DFT results

PET-OMat-S (machine-learned potential) predicts that Y4Ti4Ga3Ge (space group I4mm) has a lowest zone-center optical phonon frequency (negative if imaginary) of 88.29 cm^-1.
SevenNet-0 (machine-learned potential) predicts that CsPdI3 (space group C2/m) (remark: doubtful: it relaxed to a cell whose proportions differ from the given one's by over 8%) has a lowest zone-center optical phonon frequency (negative if imaginary) of 14.42 cm^-1.
GGA-PBEsol predicts that antifluorite magnesium silicide (-3.6% strain applied along the [001] axis) has a lowest zone-center optical phonon frequency (negative if imaginary) of 252.5 cm^-1.
LDA predicts that SrCdAsI (space group R-3m) (+2% biaxial strain parallel to (0001)) has a lowest zone-center optical phonon frequency (negative if imaginary) of 28.30 cm^-1.
GGA-PBEsol gives CaCo2SiSb (space group I4mm) (+1.2% biaxial strain parallel to (001)) a lowest zone-center optical phonon frequency (negative if imaginary) of 141.6 cm^-1.
GGA-PBEsol predicts that PbSnS2 (space group C2/m) has a lowest zone-center optical phonon frequency (negative if imaginary) of 38.31 cm^-1.
LDA gives ZnMoO4 (zinc molybdate) (space group P2/c) (+3% strain applied along the [001] axis) a lowest zone-center optical phonon frequency (negative if imaginary) of 100.5 cm^-1.
HSE gives Cu2Al3 (space group P-3m1) a lowest zone-center optical phonon frequency (negative if imaginary) of 122.3 cm^-1.